Calculated properties

YBa2O3F (P4/nmm) / GGA-PBEsol / unit-cell volume (14 atoms): 254.3 Å³
Ta2FeSr3O9 (C2) / PBE+U / unit-cell volume: 403.2 Å³ / number of atoms in the cell: 30
GaCd2LiTe4 (I-42m) / r²SCAN / unit-cell volume (16 atoms): 523.2 Å³
La2PtAlSi2 (Imm2) / revPBE / unit-cell volume: 276.6 Å³ / number of formula units Z: 2
KCuCl2 (I-42d) / PBEsol+D3(BJ) (remark: doubtful: it relaxed to a cell whose proportions differ from the given one's by over 8%) / unit-cell volume (16 atoms): 345.0 Å³
fluorite-type strontium chloride (Fm-3m) / PET-OMat-S+D3(BJ) (machine-learned potential) / unit-cell volume: 337.4 Å³ / number of formula units Z: 4
TcTaC2 (Imm2) / r²SCAN / unit-cell volume (8 atoms): 84.48 Å³ / volume per atom: 10.56 Å³
AlB2-type vanadium diboride / r²SCAN / unit-cell volume: 23.26 Å³ / number of atoms in the cell: 3 / volume per atom: 7.753 Å³